Simulation summary

Crystal & Symmetry & Method & Result \\
\hline
cubic caesium lead bromide & - & r2SCAN meta-GGA & volume of the conventional unit cell 209.1 Å³; number of formula units Z 1; volume per atom 41.82 Å³ \\
cubic lutetium copper oxide LuCuO₃ & Pm3̄m & SevenNet-0 (machine-learned potential) & volume of the conventional unit cell (Z = 1) 52.48 Å³ \\
rhombohedral zirconium nitride Zr₃N₂ & R3̄m & GGA-PBE & volume of the conventional unit cell (hexagonal axes, Z = 3) 219.4 Å³ \\
Mg2CaBN3 & P63/mmc & r2SCAN meta-GGA & volume of the conventional unit cell (14 atoms) 200.6 Å³ \\
AgNi3Al4 & P4/mmm & AM05 & volume of the conventional unit cell (8 atoms) 102.2 Å³ \\
Cs2InAs & Amm2 & r²SCAN+rVV10 & volume of the conventional unit cell (Z = 2) 341.2 Å³ \\
tetragonal CuZnHgBTe₄ & I4̄ & r2SCAN meta-GGA & volume of the conventional unit cell 420.3 Å³; number of atoms in the cell 16 \\
tetragonal magnesium mercury oxide MgHg₄O₅ & I4/m & MACE-MPA-0 (machine-learned potential) & volume of the conventional unit cell 292.9 Å³; number of formula units Z 2; volume per atom 14.64 Å³ \\
orthorhombic Sn₃O₂F₂ & Cmc2₁ & r2SCAN meta-GGA & volume of the conventional unit cell 512.7 Å³; number of atoms in the cell 28 \\
hexagonal rhodium antimonide Rh₃Sb & P6₃/mmc & r2SCAN meta-GGA & volume of the conventional unit cell (8 atoms) 121.2 Å³; volume per atom 15.15 Å³ \\
orthorhombic titanium nickel carbide Ti₃NiC & Cmcm & r2SCAN meta-GGA & volume of the conventional unit cell 263.2 Å³; number of formula units Z 4 \\
cubic Ca₆SnSiNF & F4̄3m & r²SCAN+SOC & volume of the conventional unit cell (Z = 4) 900.0 Å³; volume per atom 22.50 Å³ \\
tetragonal hafnium telluride HfTe & P4/nmm & rVV10 & volume of the conventional unit cell (4 atoms) 103.4 Å³ \\
BiMnCrTe4 & R3m & r²SCAN+rVV10 & volume of the conventional unit cell (hexagonal axes, Z = 3) 591.6 Å³ \\
tetragonal cesium beryllium antimonide CsBe₄Sb₃ & P4/mmm & GGA-PBEsol & volume of the conventional unit cell 181.2 Å³; number of atoms in the cell 8 \\
Sr2HfZrO6 & Cm & GGA-PBEsol & volume of the conventional unit cell 299.5 Å³; number of formula units Z 2 \\
tetragonal indium monobismuthide (InBi) & P4/nmm & GGA-PBEsol & volume of the conventional unit cell 116.8 Å³; number of atoms in the cell 4; volume per atom 29.21 Å³ \\
monoclinic sodium carbodiimide (Na₂CN₂) & C2/m & r²SCAN0 & volume of the conventional unit cell 126.0 Å³; number of formula units Z 2; volume per atom 12.60 Å³ \\
trigonal tin silicide SnSi₅ & P3m1 & DFT-LDA & volume of the conventional unit cell (6 atoms) 131.6 Å³ \\
Li3BiI6 & C2 & r²SCAN+rVV10 & volume of the conventional unit cell 665.8 Å³; number of atoms in the cell 20 \\
SiGe & R3m & GGA-PBEsol & volume of the conventional unit cell (hexagonal axes) 639.1 Å³; number of formula units Z 15 \\
monoclinic indium aluminum gallium nitride InAl₃Ga₂N₆ & Cm & DFT-LDA & volume of the conventional unit cell 269.4 Å³; number of formula units Z 2 \\
monoclinic magnesium zinc oxide Mg₂Zn₃O₅ & Cm & SevenNet-0 (machine-learned potential) & volume of the conventional unit cell (20 atoms) 247.3 Å³; volume per atom 12.36 Å³ \\
orthorhombic LaAlRu intermetallic & Imma & GGA-PBE & volume of the conventional unit cell (12 atoms) 242.3 Å³ \\
cubic ZrPdPtAl intermetallic & F4̄3m & r2SCAN meta-GGA & volume of the conventional unit cell 266.1 Å³; number of atoms in the cell 16 \\
monoclinic cesium lithium barium iodide Cs₂Li₂BaI₆ & C2/m & r²SCAN+rVV10 & volume of the conventional unit cell 1053 Å³; number of atoms in the cell 22 \\
orthorhombic scandium molybdenum tungsten nitride Sc₄MoWN₈ & F222 & r²SCAN+SOC & volume of the conventional unit cell 721.3 Å³; number of atoms in the cell 56; volume per atom 12.88 Å³ \\
Cs3GeTe3 & C2/c & r²SCAN+rVV10 & volume of the conventional unit cell (56 atoms) 2438 Å³ \\
rhombohedral CdZnAsI & R3m & GGA-PBEsol & volume of the conventional unit cell (hexagonal axes) 363.4 Å³; number of formula units Z 3; volume per atom 30.28 Å³ \\
tetragonal MgPtAl intermetallic & P4/nmm & r2SCAN meta-GGA & volume of the conventional unit cell 105.0 Å³; number of formula units Z 2 \\
Ba2AsCl & P63/mmc & r²SCAN+rVV10 & volume of the conventional unit cell (8 atoms) 287.8 Å³ \\
monoclinic LaAlGe₂O₇ & P2₁/c & r2SCAN meta-GGA & volume of the conventional unit cell 549.1 Å³; number of atoms in the cell 44 \\